Simulation summary

Q: What does r2SCAN give for TiVS2 in Pmma?
A: The interband part of Im ε(ω) at a photon energy of 0.5 eV is 23, the interband part of Im ε(ω) at a photon energy of 0.75 eV is 17, the interband part of Im ε(ω) at a photon energy of 1 eV is 21, the interband part of Im ε(ω) at a photon energy of 1.25 eV is 15, the interband part of Im ε(ω) at a photon energy of 1.5 eV is 12 and the interband part of Im ε(ω) at a photon energy of 2 eV is 13.

Q: What does HSE06 with spin–orbit coupling give for hole transport in Bi$_4$GeS$_7$ in Cm?
A: The maximum power factor per unit relaxation time (PF/τ) at room temperature is 13 ×10¹⁰ W/(m K² s), the maximum power factor per unit relaxation time (PF/τ) at 600 K is 24 ×10¹⁰ W/(m K² s) and the maximum power factor per unit relaxation time (PF/τ) at 900 K is 27 ×10¹⁰ W/(m K² s).

Q: What does PBEsol+DMFT give for cubic BaFeO$_3$ (+2.4% axial strain in the [111] direction)?
A: The highest long-lived on-site d-electron moment in the paramagnetic (PM) phase is 3.832 Bohr magnetons and the largest instantaneous d-shell moment m$_{inst}$ is 3.985 Bohr magnetons.

Q: What does HSE06 give for a Sn substitutional on Sb ($\mathrm{Sn_{Sb}}$) (6-fold site) in a sheet of Bi$_2$Sb$_2$S$_3$Se$_3$ (site fraction 1/12)?
A: The calculated largest gap near E$_F$ is 0.662 eV, the M$_{tot}$ per cell is 1 Bohr magnetons and the highest spin magnetic moment among all atomic sites is 0.244 Bohr magnetons.

Q: What does G0W0@r2SCAN give for rock-salt CaS in Fm-3m (on the r2SCAN structure)?
A: The calculated band gap is 4.5 eV.
Measurements on CaS (Fm-3m) find a band gap of 4.41 eV.

Q: What does HSE06 with spin–orbit coupling give for electrons in 1T-HfS2 in P-3m1?
A: The peak relaxation-time-normalized power factor at room temperature with S at least 100 μV K⁻¹ in absolute value is 31 ×10¹⁰ W/(m K² s).

Q: What does r2SCAN+rVV10 give for Cmcm BaPd(111) on Amm2 SrNb6O16(010)?
A: The shortest interatomic distance across the interface is 2.52 Å and the interface dipole (ID) is -3.19 eV.

Task: estimate the r2SCAN+U result for Ca$_3$CoMnO$_6$ in C2/c.
Answer: ∂E$_g$/∂p 8.2 meV/GPa, calculated derivative of the band gap with respect to ln V -1.11 eV, calculated dE_g^dir/d ln V -1.26 eV, relative change in magnetic moment per unit volumetric strain, (dM/M)/(dV/V) 0.26 and bulk modulus B 135 GPa

Q: What does r2SCAN give for Nb$_3$Ga$_2$C in P4$_1$32?
A: The CIELAB lightness L* is 79, the color coordinate a* is 0.00, the b* coordinate in CIELAB colour space is 6 and the C*$_{ab}$ is 6.

Task: estimate the MACE-MPA-0 (machine-learned potential) result for Ba2Sr2As2O in I4/mmm.
Answer: bulk modulus K 40 GPa

Task: estimate the r2SCAN with HSE06 band edges result for a C substitutional on O ($\mathrm{C_{O}}$) in LaOS in Cmce (Δμ at the growth limit of lowest defect ΔH$_f$) (remark: further charges may be stable).
Answer: defect formation energy at the valence band maximum (q = 0) 6.89 eV, defect formation energy at the valence band maximum (q = -1) 7.68 eV and defect formation energy at the valence band maximum (q = -2) 9.08 eV

Q: What does r2SCAN give for TlMnTeO6 in P312?
A: The interband part of Im ε(ω) at a photon energy of 3 eV is 4.4 and the interband part of Im ε(ω) at a photon energy of 5 eV is 3.8.

Q: What does PET-OMat-S (machine-learned potential) give for Ni$_2$Pd$_4$AgBi in P4/mmm?
A: The ΔH$_f$ is 0.0 eV/atom.

Task: estimate the r2SCAN result for MgSO4 in Pnma.
Answer: Pugh's ratio B/G 1.55, longitudinal sound velocity 6.98 km/s, sound velocity v$_T$ (shear mode) 4.11 km/s, average elastic wave velocity v$_m$ 4.56 km/s, characteristic Debye temperature Θ 603 K and κ$_L$,min 1.7 W m-1 K-1

Task: estimate the r2SCAN result for Pa2HfSiN2 in I-4m2.
Answer: mean atomic volume 16 Å3/atom

Q: What does r2SCAN+rVV10 give for AgHgSe in C2/m?
A: The ΔE(VB1–VB2) is 0.78 eV.